DFT results

[SevenNet-l3i5 (machine-learned potential)] MgZnS2 (magnesium zinc sulfide) [P-4m2], (001) biaxial strain, ε = +0.75%: energy relative to the unstrained cell = 0.498 meV/atom, mean in-plane stress, positive in tension = 0.489 GPa